Computed values

Crystal	Space group	Functional	Result	measured
Ta2Hf2Mg3S8	Cm	DFT (PBEsol)	ρ_calc 6.77 g/cc	-
Bi2InSe4I	R3m	r²SCAN+rVV10	ρ_calc 6.42 g/cc; cohesive energy of the solid 3.00 eV atom⁻¹	-
MoNiLaNaO6	R3	r²SCAN+U	ρ_calc 5.81 g/cc; energy above the lowest-energy combination of other phases 63 meV atom⁻¹	-
PtThSi	P63/mmc	DFT (r2SCAN)	ρ_calc 11.82 g/cc; energy above the lowest-energy combination of other phases 15 meV atom⁻¹; cohesive energy of the solid 6.68 eV atom⁻¹; density of states at the Fermi level 0.62 per eV per atom	-
La13Sm3Mg4Cu4	R3m	DFT (r2SCAN)	ρ_calc 5.83 g/cc; density of states at the Fermi level 0.99 per eV per atom	-
Fe2LiBr6	Pnnm	r²SCAN+U+rVV10	ρ_calc 4.52 g/cc; energy above the lowest-energy combination of other phases 48 meV atom⁻¹	-
SrPbO3	R3c	r²SCAN+rVV10	ρ_calc 7.73 g/cc; cohesive energy of the solid 4.70 eV atom⁻¹	SrPbO3 (perovskite, Pnma): density = 7.828 g/cm³ (from unit-cell volume)
Al2PtIrY	I4mm	DFT (PBE)	ρ_calc 9.55 g/cc; cohesive energy of the solid 5.79 eV atom⁻¹; density of states at the Fermi level 0.45 per eV per atom	-
MoFeBa2O6	R-3m	DFT (r2SCAN)	ρ_calc 6.34 g/cc; energy above the lowest-energy combination of other phases 39 meV atom⁻¹; cohesive energy of the solid 5.68 eV atom⁻¹; density of states at the Fermi level 0.14 per eV per atom	-
Cr2Ca3O6	C2/m	r²SCAN+U	ρ_calc 3.93 g/cc; energy above the lowest-energy combination of other phases 102 meV atom⁻¹	-
GaFeMgS4	I-4	DFT (r2SCAN)	ρ_calc 2.95 g/cc; energy above the lowest-energy combination of other phases 70 meV atom⁻¹; cohesive energy of the solid 3.91 eV atom⁻¹	-
Ni3HfH4	Pmc21	DFT (r2SCAN)	ρ_calc 9.74 g/cc; energy above the lowest-energy combination of other phases 20 meV atom⁻¹; cohesive energy of the solid 3.96 eV atom⁻¹; density of states at the Fermi level 0.21 per eV per atom	-
RbGa11O17	P63/mmc	DFT (r2SCAN)	ρ_calc 5.35 g/cc; cohesive energy of the solid 4.86 eV atom⁻¹	-
BiLu	Pm-3m	DFT (r2SCAN)	ρ_calc 11.46 g/cc; energy above the lowest-energy combination of other phases 399 meV atom⁻¹; cohesive energy of the solid 3.82 eV atom⁻¹; density of states at the Fermi level 0.51 per eV per atom	-
RbPmF4	P4/mmm	DFT (r2SCAN)	ρ_calc 4.92 g/cc; energy above the lowest-energy combination of other phases 34 meV atom⁻¹	-
TlO	R-3m	DFT (r2SCAN)	ρ_calc 11.01 g/cc; energy above the lowest-energy combination of other phases 39 meV atom⁻¹; cohesive energy of the solid 3.17 eV atom⁻¹	-